Computed values

Formula	Symmetry	Method	Distance to the next valence band [eV]
trigonal cadmium fluorosulfate (CdS2O6F2)	P-3	r2SCAN+rVV10	0.03
KScF4	C2/m	r2SCAN	0.00
LiAgSrCl4	Imma	r2SCAN+rVV10	0.00
triclinic Ca5Ge3O11	P-1	r2SCAN	0.00
orthorhombic Br4KPdTl	Pmmm	r2SCAN+rVV10	0.08
AuBrF2	C2/m	r2SCAN+rVV10	0.11
orthorhombic BaN8OSi6	Imm2	r2SCAN	0.31
MgZnTe2	I-42d	r2SCAN+rVV10	0.00
orthorhombic AsBaNa3Sb2Sr2	Amm2	r2SCAN+rVV10	0.16
monoclinic C12H14N2O2S4	P21/c	r2SCAN+rVV10	0.00
orthorhombic sulphur (S)	P212121	r2SCAN+rVV10	0.00
TiP2O7	Pa-3	r2SCAN	0.00
monoclinic AgHoSrTe3	P21/m	r2SCAN+rVV10	0.11
Bi3ScCr2O12	C2/c	r2SCAN	0.00
hexagonal molybdenum dinitride (MoN2)	P63/mmc	r2SCAN	0.00
orthorhombic Cs2Ni2PdS4	Fmmm	r2SCAN+rVV10	0.02